Computed values

A-site-ordered perovskite HoCu₃Mn₄O₁₂; r2SCAN+U; μ_Cu (excl. 4f moments) -0.64 Bohr magnetons; μ_Mn (excl. 4f moments) 2.87 Bohr magnetons; μ_O (excl. 4f moments) -0.10 Bohr magnetons